DFT-r2SCAN gives tetragonal NPtSr (space group P4/mmm) a sunlight absorbed by an opaque piece of 53 %, a width of hyperbolic range of 2.58 eV and a mean interband ε2 from 800 to 2500 nm of 3.0. r2SCAN+rVV10 gives monoclinic NiSTl (space group P2₁/c) a sunlight absorbed by an opaque piece of 54 %, a daylight through a 10 nm film of 29 %, a width of hyperbolic range of 0.00 eV and a mean interband ε2 from 800 to 2500 nm of 22. r2SCAN+rVV10 gives hexagonal BiFrZn (space group P6̄m2) a sunlight absorbed by an opaque piece of 65 %, a daylight through a 10 nm film of 35 %, a width of hyperbolic range of 0.00 eV and a mean interband ε2 from 800 to 2500 nm of 5.4. r2SCAN+rVV10 gives YbPb2P2 (space group R-3m) a sunlight absorbed by an opaque piece of 60 %, a daylight through a 10 nm film of 36 %, a width of hyperbolic range of 0.00 eV and a mean interband ε2 from 800 to 2500 nm of 13. DFT-r2SCAN predicts that Ba4PtGa4 (space group P42/nmc) has a sunlight absorbed by an opaque piece of 48 %, a daylight through a 10 nm film of 23 %, a width of hyperbolic range of 0.00 eV and a mean interband ε2 from 800 to 2500 nm of 24. DFT-r2SCAN gives hexagonal AuC₂Y₃ (space group P6₃/mmc) a sunlight absorbed by an opaque piece of 48 %, a daylight through a 10 nm film of 19 %, a width of hyperbolic range of 0.00 eV and a mean interband ε2 from 800 to 2500 nm of 9.5. DFT-r2SCAN predicts that tetragonal Ba₃Gd₂O₇ (space group I4/mmm) has a sunlight absorbed by an opaque piece of 59 %, a daylight through a 10 nm film of 94 %, a width of hyperbolic range of 0.41 eV and a mean interband ε2 from 800 to 2500 nm of 9.8. DFT-r2SCAN predicts that tetragonal GeRu₂SiSr₂ (space group P4mm) has a sunlight absorbed by an opaque piece of 52 %, a daylight through a 10 nm film of 40 %, a width of hyperbolic range of 0.00 eV and a mean interband ε2 from 800 to 2500 nm of 27. r2SCAN+rVV10 gives trigonal EuPb₂S₃ (space group P3̄m1) a sunlight absorbed by an opaque piece of 70 %, a daylight through a 10 nm film of 68 %, a width of hyperbolic range of 0.00 eV and a mean interband ε2 from 800 to 2500 nm of 4.1. DFT-r2SCAN gives orthorhombic AsTeZr (space group Immm) a sunlight absorbed by an opaque piece of 55 %, a daylight through a 10 nm film of 35 %, a width of hyperbolic range of 0.00 eV and a mean interband ε2 from 800 to 2500 nm of 19. r2SCAN+rVV10 predicts that cubic As₃BiGa₄ (space group P4̄3m) has a sunlight absorbed by an opaque piece of 61 %, a daylight through a 10 nm film of 35 % and a mean interband ε2 from 800 to 2500 nm of 2.5. r2SCAN+rVV10 gives hexagonal BaPtSb (space group P6̄m2) a sunlight absorbed by an opaque piece of 51 %, a width of hyperbolic range of 0.32 eV and a mean interband ε2 from 800 to 2500 nm of 10. DFT-r2SCAN gives cubic Sn₃Y₄ (space group I4̄3d) a sunlight absorbed by an opaque piece of 50 %, a daylight through a 10 nm film of 32 % and a mean interband ε2 from 800 to 2500 nm of 28. DFT-r2SCAN predicts that trigonal Ba₃Bi₂O₉Th (space group P3̄m1) has a sunlight absorbed by an opaque piece of 81 %, a daylight through a 10 nm film of 88 %, a width of hyperbolic range of 0.00 eV and a mean interband ε2 from 800 to 2500 nm of 6.4. DFT-r2SCAN predicts that rhombohedral Be₈CoTi₃ (space group R3m) has a sunlight absorbed by an opaque piece of 42 %, a daylight through a 10 nm film of 18 %, a width of hyperbolic range of 0.00 eV and a mean interband ε2 from 800 to 2500 nm of 43. DFT-r2SCAN gives MgPt2O6 (space group P-31m) a sunlight absorbed by an opaque piece of 73 %, a daylight through a 10 nm film of 77 %, a width of hyperbolic range of 0.08 eV and a mean interband ε2 from 800 to 2500 nm of 8.1. r2SCAN+rVV10 gives Ca2P (space group I4/mmm) a sunlight absorbed by an opaque piece of 72 %, a daylight through a 10 nm film of 66 %, a width of hyperbolic range of 0.00 eV and a mean interband ε2 from 800 to 2500 nm of 2.9. DFT-r2SCAN gives monoclinic C₄RuSr₃ (space group C2/m) a sunlight absorbed by an opaque piece of 61 %, a width of hyperbolic range of 0.00 eV and a mean interband ε2 from 800 to 2500 nm of 10. r2SCAN+rVV10 gives orthorhombic Ag₂SiTe₃ (space group Imm2) a sunlight absorbed by an opaque piece of 70 %, a daylight through a 10 nm film of 51 %, a width of hyperbolic range of 0.27 eV and a mean interband ε2 from 800 to 2500 nm of 4.2. r2SCAN+U predicts that YCr2O6 (space group P-31m) has a sunlight absorbed by an opaque piece of 75 %, a daylight through a 10 nm film of 73 %, a width of hyperbolic range of 0.00 eV and a mean interband ε2 from 800 to 2500 nm of 8.9. r2SCAN+rVV10 predicts that La2BiAs (space group P63/mmc) has a sunlight absorbed by an opaque piece of 63 %, a daylight through a 10 nm film of 38 %, a width of hyperbolic range of 0.00 eV and a mean interband ε2 from 800 to 2500 nm of 8.8. DFT-r2SCAN predicts that orthorhombic Cu₂SSe₂Sn (space group Cmc2₁) has a sunlight absorbed by an opaque piece of 68 %, a daylight through a 10 nm film of 53 %, a width of hyperbolic range of 0.00 eV and a mean interband ε2 from 800 to 2500 nm of 6.5.